crystal, symmetry, functional, result
B2 WMo, -, r2SCAN, volume of the conventional unit cell (2 atoms) 31.65 Å³
TiWRh₂, P4/mmm, PET-OMAD-S (machine-learned potential), unit cell volume (4 atoms) 57.49 Å³; volume per atom 14.37 Å³
HoGdPt₂Ge₄, C2/m, PBE+U, unit cell volume 633.6 Å³; number of atoms in the cell 32
In4AsPN2, P-42m, PBEsol, volume of the unit cell (Z = 1) 164.6 Å³; volume per atom 20.58 Å³
AgAuIn₄, P4/mmm, r2SCAN, cell volume 142.9 Å³; number of atoms in the cell 6
TaNbC₂, C2/m, r2SCAN, unit cell volume 179.2 Å³; number of formula units Z 4; volume per atom 11.20 Å³
Ru₂Si₃, P-3m1, HSE06, unit-cell volume 68.86 Å³; number of atoms in the cell 5
In₃GaAs₄, Amm2, PET-OMat-S+D3(BJ) (machine-learned potential), unit cell volume (16 atoms) 458.7 Å³
Zn₃(BO₃)₂, Pnnm, r2SCAN, volume of the conventional unit cell 208.3 Å³; number of atoms in the cell 22; volume per atom 9.470 Å³
Co₂Si₃, P-3m1, r2SCAN, unit cell volume (Z = 1) 57.80 Å³; volume per atom 11.56 Å³
Bi₃Re₂O₉, C2/m, r2SCAN, cell volume V 377.2 Å³; number of formula units Z 2
LiMnPO₄, Pnma, r2SCAN+U, unit cell volume 301.3 Å³; number of atoms in the cell 28
Ti₃Se, Pm-3n, r2SCAN, unit cell volume 125.7 Å³; number of formula units Z 2; volume per atom 15.71 Å³
SnI₂, R-3m, rev-vdW-DF2, unit-cell volume (hexagonal axes) 735.7 Å³; number of formula units Z 6
CaHfF6, Fm-3m, r2SCAN, volume of the unit cell 615.0 Å³; number of atoms in the cell 32
Lu4CO3, Cmmm, SevenNet-0 (machine-learned potential), unit cell volume 216.0 Å³; number of formula units Z 2